NiPt3Al (space group Cmcm, No. 63) | r2SCAN meta-GGA | mean Bader charge (Ni) 0.31 e | mean Bader charge (Pt) -0.84 e | mean Bader charge (Al) 2.21 e
Y6As2P3S (space group C2/m, No. 12) | r2SCAN meta-GGA | mean Bader charge (Y) 1.84 e | mean Bader charge (As) -1.85 e | mean Bader charge (P) -1.93 e | mean Bader charge (S) -1.54 e
BaLaAlO4 (space group P21/m, No. 11) | r2SCAN meta-GGA | mean Bader charge (Ba) 1.60 e | mean Bader charge (La) 2.11 e | mean Bader charge (Al) 2.53 e | mean Bader charge (O) -1.56 e
MnRhPdPt (space group Pmmm) | r2SCAN meta-GGA | mean Bader charge (Mn) 1.02 e | mean Bader charge (Rh) -0.19 e | mean Bader charge (Pd) -0.21 e | mean Bader charge (Pt) -0.62 e
SrVOF5 (space group Pbcm, No. 57) | r2SCAN meta-GGA | mean Bader charge (Sr) 1.77 e | mean Bader charge (V) 2.47 e | mean Bader charge (O) -0.67 e | mean Bader charge (F) -0.71 e
Na2H2P2O7 (space group Fddd, No. 70) | r2SCAN meta-GGA | mean Bader charge (Na) 0.90 e | mean Bader charge (H) 0.67 e | mean Bader charge (P) 3.87 e | mean Bader charge (O) -1.56 e
BaPd5In2 (space group Immm) | r2SCAN meta-GGA | mean Bader charge (Ba) 1.28 e | mean Bader charge (Pd) -0.47 e | mean Bader charge (In) 0.53 e
PbUO4 (space group Pbcm, No. 57) | r2SCAN meta-GGA | mean Bader charge (Pb) 1.49 e | mean Bader charge (U) 3.00 e | mean Bader charge (O) -1.12 e
Ca2La4Bi3N2 (space group I4/mmm) | r2SCAN+rVV10 | mean Bader charge (Ca) 1.43 e | mean Bader charge (La) 1.52 e | mean Bader charge (Bi) -1.78 e | mean Bader charge (N) -1.81 e
Ca7Ag3N2 (space group Cmmm) | r2SCAN meta-GGA | mean Bader charge (Ca) 1.32 e | mean Bader charge (Ag) -1.70 e | mean Bader charge (N) -2.08 e